Simulation summary

compound	symmetry	case	theory	remark	result
SrZn(CN₂)₂	Cmcm	-	DFT-r2SCAN	-	ΔEf -0.6 eV per atom
WO₂(TeO₃)	Cc	holes	HSE06+SOC	-	Seebeck coefficient (1e+18 cm⁻³ doping, 300 K) 565 μV/K; Seebeck coefficient (1e+19 cm⁻³ doping, 300 K) 370 μV/K; Seebeck coefficient (1e+20 cm⁻³ doping, 300 K) 197 μV/K; Seebeck coefficient (1e+21 cm⁻³ doping, 300 K) 70 μV/K
SrHfSi₂O₇	P2₁/c	-	DFT-r2SCAN	-	principal component of the electric field gradient at the strontium site 5.06 ×10²¹ V/m²; Sr quadrupolar asymmetry parameter ηQ 0.95; size of the Sr NMR quadrupolar coupling CQ 37.3 MHz; highest Sr NQR frequency 5.74 MHz; principal component of the electric field gradient at the hafnium site -5.80 ×10²¹ V/m²; Hf quadrupolar asymmetry parameter ηQ 0.21
YNi₂Si₃	I4/mmm	-	DFT-r2SCAN	-	interband imaginary permittivity ε″ at 3 eV 13; interband imaginary permittivity ε″ at 5 eV 8.7
La₉In₂Sn	P4/mmm	-	DFT-r2SCAN	-	ρλ along the worst axis 20.5 ×10⁻¹⁶ Ω m²; degree of transport spin polarisation -3 %
P42/nmc ZrO2(100) on F-43m BeSe(110)	-	-	r2SCAN+rVV10 with HSE06 band edges	-	valence band offset (ZrO₂ relative to BeSe) -3.13 eV; conduction band offset (ZrO₂ relative to BeSe) -0.769 eV
Ca5Y3Se8	R-3m	-	r2SCAN+rVV10	-	rigidity modulus 42.5 GPa; Young's modulus E 105 GPa; lateral contraction ratio ν 0.23; mass per unit volume 4.62 g/cm^3; bulk modulus B 65.1 GPa; universal elastic anisotropy (AU) 0.93
Fd-3m ZrMo2(110) on Fm-3m HgF2(110)	-	-	r2SCAN+rVV10 with HSE06 band edges	this method failed a lab check: a barrier's change between two metals on one substrate	n-SBH -0.0695 eV; p-SBH 2.55 eV
barium indium tantalate (Ba₂InTaO₆)	Fm3̄m	vacancy on the O sublattice (VO)	r2SCAN with HSE06 band edges	further charges may be stable	(+1/+2) double donor level above the valence band 2.98 eV; (+1/+2) double donor level below the conduction band 2.90 eV; (0/+1) donor level above the valence band 3.07 eV; (0/+1) donor level below the conduction band 2.81 eV; (−1/0) acceptor level above the valence band 5.12 eV; (−1/0) acceptor level below the conduction band 0.76 eV
LiMnF₅	Pmmn	-	r2SCAN+U	-	E above hull 36 meV atom⁻¹; mass per unit volume 3.04 g/cm^3
ordered VFeCoGa₀.₅Al₀.₅	P4̄m2	-	DFT-r2SCAN	-	DOS at EF 0.35 per eV per atom
Zn₂GaTaN₄	Pmn2₁	-	DFT-r2SCAN	-	bulk modulus K 172 GPa
BeCdSn₂P₄	I4̄	-	DFT-PBEsol	-	C33 110.1 GPa; C44 50.22 GPa; Voigt-Reuss-Hill Poisson ratio ν_VRH 0.271; isotropic aggregate VP 5.211 km s⁻¹; transverse acoustic velocity vT in polycrystalline form 2.920 km s⁻¹; Debye temperature from elastic wave velocities 344.6 K
NiCu5	Cmmm	at 2.5 GPa	HISS	-	electronic DOS in a window of about ±0.2 eV centered on the Fermi energy 0.216 states/eV per atom
SrCa3Ge2	Pmc21	B on Ge's site, site 2a at 0 0.36 0.76	r2SCAN with HSE06 band edges	-	spectral width of the emission at room temperature (h⁺ capture, initial q = -1) 0.23 eV
Cu₃NiO₆	Cmmm	-	r2SCAN+U	-	mass per unit volume 5.87 g/cm^3
TlSbO3	P-31c	-	r2SCAN+rVV10	-	ratio of bulk modulus to shear modulus 1.68; longitudinal wave velocity 3.29 km s⁻¹; shear sound velocity 1.89 km s⁻¹; Debye-averaged speed of sound 2.10 km s⁻¹; TD 242 K; κL,min 0.59 W/(m K)
dizinc titanate (Zn₂TiO₄)	Imma	(110)-oriented surface, outermost layer a half layer of Zn, subsurface ZnTiO₄	DFT-r2SCAN	-	mean in-plane tensile surface stress 0.7 N/m
Hg3(AsO4)2	P21/c	-	DFT-HSE06	-	computed direct band gap 2.77 eV; computed fundamental gap including spin–orbit effects 2.60 eV; computed lowest direct bandgap including spin-orbit interaction 2.73 eV
MgNb2C	P63/mmc	-	DFT-r2SCAN	-	Re εr at 633 nm wavelength 0.47; imaginary permittivity ε″ at 633 nm 18
Cs₂LiInBr₆	R3̄m	-	r2SCAN+rVV10	-	electron band mass 0.68 m0
C₁₃H₉IN₂O₆	P1̄	-	r2SCAN+rVV10	-	electron m* (∥ a) 4.6 m0
LaMgNiGe₂	P4/nmm	-	DFT-r2SCAN	-	volume-normalized absorption cross section of a small nanosphere in water (400–700 nm) 15 μm²/μm³; volume-normalized absorption cross section of a small nanosphere in water (700–1350 nm) 6.4 μm²/μm³
Ti₂Ni₂GaBi	I4̄2d	-	DFT-r2SCAN	-	shortest Ti–Ni bond length 2.42 Å; shortest Ni–Ga bond length 2.48 Å; shortest Ni–Bi bond length 2.59 Å